First-principles data

| Formula | Space group | System | Functional | Remark | Result |
|---|---|---|---|---|---|
| Sr₃Ga₂As₄ | C2/c | p-type transport | r2SCAN with spin–orbit coupling | - | peak relaxation-time-normalized power factor at 300 K 2.7 ×10¹⁰ W/(m K² s); peak relaxation-time-normalized power factor at 600 K 7.2 ×10¹⁰ W/(m K² s); peak relaxation-time-normalized power factor at 900 K 13 ×10¹⁰ W/(m K² s) |
| CaB₄O₆F₂ | P-1 | p-type transport | HSE06 with spin–orbit coupling | The holes are so heavy that they may hop rather than move in bands, which the calculation assumes | peak relaxation-time-normalized power factor at 300 K 9.4 ×10¹⁰ W/(m K² s); peak relaxation-time-normalized power factor at 600 K 7.8 ×10¹⁰ W/(m K² s); peak relaxation-time-normalized power factor at 900 K 6.1 ×10¹⁰ W/(m K² s) |
| Bi2WO6 | Pca21 | electrons | HSE06 with spin–orbit coupling | - | peak relaxation-time-normalized power factor at 300 K 6.0 ×10¹⁰ W/(m K² s); peak relaxation-time-normalized power factor at 600 K 14 ×10¹⁰ W/(m K² s); peak relaxation-time-normalized power factor at 900 K 22 ×10¹⁰ W/(m K² s) |
| Ba₃WO₆ | Fm-3m | electrons as charge carriers | r2SCAN with spin–orbit coupling | - | peak relaxation-time-normalized power factor at 300 K 13 ×10¹⁰ W/(m K² s); peak relaxation-time-normalized power factor at 600 K 36 ×10¹⁰ W/(m K² s); peak relaxation-time-normalized power factor at 900 K 58 ×10¹⁰ W/(m K² s) |
| Sr₆CaZr(BO₃)₆ | R-3 | p-type transport | HSE06 with spin–orbit coupling | The holes are so heavy that they may hop rather than move in bands, which the calculation assumes | peak relaxation-time-normalized power factor at 300 K 7.8 ×10¹⁰ W/(m K² s); peak relaxation-time-normalized power factor at 600 K 8.0 ×10¹⁰ W/(m K² s); peak relaxation-time-normalized power factor at 900 K 7.9 ×10¹⁰ W/(m K² s) |
| antiperovskite Sr₃SbN | Pm-3m | p-type transport | r2SCAN with spin–orbit coupling | The undoped crystal's own electrons and holes change the coefficient by 10 μV/K or more up to 10¹⁸ per cm³ at 600 K and up to 10¹⁹ at 900 K, and the second set's often at heavier doping and lower temperature too. Those values, of which some even have their sign reversed, hang on the gap, and on giving electrons and holes the same relaxation time. r2SCAN usually makes a gap too narrow. HSE06 gives these bands a gap of 0.86 eV | peak relaxation-time-normalized power factor at 300 K 5.7 ×10¹⁰ W/(m K² s); peak relaxation-time-normalized power factor at 600 K 20 ×10¹⁰ W/(m K² s); peak relaxation-time-normalized power factor at 900 K 42 ×10¹⁰ W/(m K² s) |
| ferruccite (NaBF4) | Cmcm | electrons | HSE06 with spin–orbit coupling | - | peak relaxation-time-normalized power factor at 300 K 3.3 ×10¹⁰ W/(m K² s); peak relaxation-time-normalized power factor at 600 K 9.3 ×10¹⁰ W/(m K² s); peak relaxation-time-normalized power factor at 900 K 17 ×10¹⁰ W/(m K² s) |
| TeSeO₄ | Cc | p-type transport | r2SCAN with spin–orbit coupling | - | peak relaxation-time-normalized power factor at 300 K 19 ×10¹⁰ W/(m K² s); peak relaxation-time-normalized power factor at 600 K 29 ×10¹⁰ W/(m K² s); peak relaxation-time-normalized power factor at 900 K 36 ×10¹⁰ W/(m K² s) |
| BaBi₂O₅ | Cmcm | electrons as charge carriers | r2SCAN with spin–orbit coupling | The undoped crystal's own electrons and holes change the coefficient by 10 μV/K or more up to 10²⁰ per cm³ at 300 K, up to 10²⁰ at 600 K and up to 10²¹ at 900 K, and the second set's often at heavier doping and lower temperature too. Those values hang on the overlap, and on giving electrons and holes the same relaxation time. r2SCAN can close a real gap. HSE06 gives these bands no gap | peak relaxation-time-normalized power factor at 300 K 6.0 ×10¹⁰ W/(m K² s); peak relaxation-time-normalized power factor at 600 K 10 ×10¹⁰ W/(m K² s); peak relaxation-time-normalized power factor at 900 K 12 ×10¹⁰ W/(m K² s) |
| CdSnGeAsP | P1 | electrons | HSE06 with spin–orbit coupling | - | peak relaxation-time-normalized power factor at 300 K 7.4 ×10¹⁰ W/(m K² s); peak relaxation-time-normalized power factor at 600 K 25 ×10¹⁰ W/(m K² s); peak relaxation-time-normalized power factor at 900 K 47 ×10¹⁰ W/(m K² s) |
| BiAlTeO6 | P312 | electrons | r2SCAN with spin–orbit coupling | - | maximum PF/τ at 300 K with a Seebeck coefficient of at least 100 μV/K in magnitude 4.7 ×10¹⁰ W/(m K² s) |
| BaIn₂O₄ | P2₁/m | electrons as charge carriers | r2SCAN with spin–orbit coupling | - | peak relaxation-time-normalized power factor at 300 K 2.4 ×10¹⁰ W/(m K² s); peak relaxation-time-normalized power factor at 600 K 6.7 ×10¹⁰ W/(m K² s); peak relaxation-time-normalized power factor at 900 K 12 ×10¹⁰ W/(m K² s) |